Computed values

## stannite-type CuMn2InSe4 (space group I-42m)
r²SCAN results
maximum altermagnetic spin splitting: 0.14 eV
stabilization energy of the best altermagnetic state over the best non-altermagnetic state: 5.5 meV per magnetic atom

## Y5GaAl2Si7 (space group I41)
r²SCAN results
net magnetic moment μ: 0.0 μB per atom

## KNi4Te2Se2 (space group I4/mmm), double counting: fixed, kelvin: 600
PBEsol+DMFT at 600 K with a fixed double counting, paramagnetic results
calculated paramagnetic-phase band gap from dynamical mean-field theory: 0.0 eV
DMFT mass renormalization: 1.7
electronic specific heat coefficient γ per formula unit from dynamical mean-field theory: 34.6 mJ/(mol K²)
largest long-lived local moment along one axis in paramagnetic DMFT: 0.2 μ_B
largest instantaneous local magnetic moment along one axis from DMFT: 1.04 μ_B

## bismuth cobalt telluride (BiCoTe) (space group P213)
r²SCAN results
atomic volume: 22 Å³/atom